Computed values

Task: estimate the r²SCAN+U result for YFeIrO6 [P-31c].
Answer: net spin moment 0.22 Bohr magnetons per atom

Task: estimate the DFT (PBEsol) result for CuLa3Se7Sn [P63].
Answer: lowest zone-center optical phonon frequency (negative if imaginary) 41.31 cm^-1

Task: estimate the r²SCAN+U result for Tutton salt Tl$_{2}$Co(SeO$_{4}$)$_{2}$·6H$_{2}$O.
Answer: EFG tensor eigenvalue V$_{zz}$ for Tl -3.47 ×10²¹ V/m², electric field gradient asymmetry η at the thallium nucleus 0.86, EFG tensor eigenvalue V$_{zz}$ for Co 10.5 ×10²¹ V/m², electric field gradient asymmetry η at the cobalt nucleus 0.32, Co quadrupolar coupling constant C$_{Q}$ (absolute value) 107 MHz and maximum cobalt nuclear quadrupole resonance (NQR) frequency 22.6 MHz

Task: estimate the DFT (r2SCAN) result for LiMn$_{2}$(PO$_{4}$)(P$_{2}$O$_{7}$) [C2].
Answer: D$_{calc}$ 3.21 g/cm³, energy relative to competing phases 39 meV/atom and cohesive energy of the solid 5.22 eV per atom

Task: estimate the DFT (r2SCAN) result for YGa on GaN(10-10).
Answer: interfacial energy σ 0.63 J m-2

Q: What does DFT (r2SCAN) give for Mg$_{5}$PdAg$_{4}$ intermetallic [P4/mmm]?
A: The abs. cross section per particle volume (small sphere in water, 400–700 nm) is 17 μm²/μm³ and the abs. cross section per particle volume (small sphere in water, 700–1350 nm) is 2.1 μm²/μm³.

Task: estimate the r²SCAN shifted to the HSE06 gap+SOC result for bismuth gallium sulfide (BiGa$_{2}$S$_{4}$) [P4/nnc].
Answer: n(E ⊥ c) at 589 nm 2.94 and refractive index n$_{c}$ at 589 nm 2.95

Task: estimate the DFT (r2SCAN) result for strontium platinum silver nitride (Sr$_{6}$PtAg$_{2}$N) [P2$_{1}$/c].
Answer: average partial charge on strontium by Bader partitioning 1.26 e, average partial charge on platinum by Bader partitioning -2.00 e, average partial charge on silver by Bader partitioning -1.76 e and average partial charge on nitrogen by Bader partitioning -2.06 e

Q: What does DFT (r2SCAN) give for zirconium iron gallium germanide (Zr$_{3}$Fe$_{3}$GaGe$_{2}$) [P$\bar{6}$2m]?
A: The E$_{f}$ is -0.53 eV per atom.

Task: estimate the r²SCAN+rVV10 shifted to the HSE06 gap result for thallium calcium protactinium telluride (Tl$_{2}$CaPaTe$_{4}$) [P2/m].
Answer: computed onset energy in excess of the band gap E$_{g}$ 0.02 eV, direct optical absorption onset E$_{onset}$ at 10 μm⁻¹ 1.15 eV, 589 nm absorption coefficient due to k-conserving transitions 0.92 per μm and photovoltaic efficiency limit of a 0.5 μm film from direct optical transitions 26.7 %

Task: estimate the r²SCAN+rVV10 result for indium telluride (In$_{7}$Te$_{10}$) [R32].
Answer: modulus of rigidity 12.1 GPa, Young's modulus 30.3 GPa, Poisson's ratio (μ) 0.25, D$_{calc}$ 5.59 g/cm³, bulk modulus (K) 19.8 GPa and elastic anisotropy index Aᵁ 0.18

Q: What does DFT (r2SCAN) give for Ba$_{2}$MgTeO$_{6}$ [Fm$\bar{3}$m]?
A: The V/N is 13.5 A^3/atom.

Q: What does hybrid DFT (HSE06) give for MgPb2ZnS4 [I-4] (at 2 GPa)?
A: The computed bandgap energy is 2.01 eV.

Task: estimate the HSE06+BSE result for Mg2C3 [Pnnm] (+2% biaxial strain in the (001) plane, other dimensions held).
Answer: binding energy E$_{bind}$ of the lowest momentum-direct exciton 0.642 eV and real part of the complex refractive index at 589 nm with excitonic effects 2.626

Q: What does r²SCAN+rVV10 give for Cs$_{4}$IO$_{5}$ [I4]?
A: The convex hull distance ΔE$_{hull}$ is 67 meV/atom, the cohesive energy of the solid is 3.18 eV per atom, the D$_{calc}$ is 5.35 g/cm³ and the formation energy with SOC is -1.292 eV per atom.

Q: What does DFT (r2SCAN) give for tantalum niobium telluride (Ta$_{7}$Nb$_{2}$Te) [P2$_{1}$/c]?
A: The D$_{calc}$ is 12.88 g/cm³, the energy relative to competing phases is 56 meV/atom, the cohesive energy of the solid is 7.14 eV per atom and the density of states at the Fermi level is 1.05 per eV per atom.